CaMnSn (P4/nmm, tetragonal) (in the CaRhSn lattice) was studied in PBEsol, where its magnetic moment per atom equals 1.17 μB/atom. Ti3WN6 (P-3) was studied in r2SCAN, where its magnetic moment per atom equals 0.00 μB/atom. Within revTPSS, ordered Zr0.5Ti1.5C (P-3m1, trigonal) is found to have a magnetic moment per atom of 0.00 μB/atom. Li2MnV(PO4)2 (P21/m, monoclinic) was studied in r2SCAN+U, where its magnetic moment per atom equals 0.00 μB/atom.